Calculated properties

monoclinic PaCr2Na3Se6 (C2/m) by r2SCAN → formation energy -1.27 eV per atom
rhombohedral CuPt3Ba8 (R-3m) by r²SCAN+rVV10 → colour CIELAB (L*) 74, colour CIELAB (a*) -11, colour CIELAB (b*) 28, colour CIELAB (C*) 30
orthorhombic LuGdS3 (Cmcm) by r2SCAN → energy above hull 6 meV/atom, cohesive energy 5.79 eV/atom, density 6.39 g/cm³
orthorhombic SnIn2MgN4 (Pmn21) by r2SCAN → electronic permittivity by r2SCAN 6.60
rhombohedral HgCaO2 (R-3m) by HSE06 → computed least direct gap 4.25 eV
monoclinic ordered Mg0.25Zn0.75Se0.25S0.25Te0.5 (Pm) by MACE-MPA-0 (machine-learned potential) → volume 26.7 Å³ per atom
ilmenite-type ZnGeO3 (R-3), -1.5% biaxial strain in the (11-20) plane by r2SCAN → lowest optical phonon at the zone centre (negative if imaginary) 140.3 cm⁻¹, mean electronic relative permittivity 3.986, long-wavelength refractive index (mean over directions) 1.997
triclinic RuAgCl4 (P-1) by r²SCAN+rVV10 → energy above hull 24 meV/atom, cohesive energy 3.27 eV/atom, density 4.35 g/cm³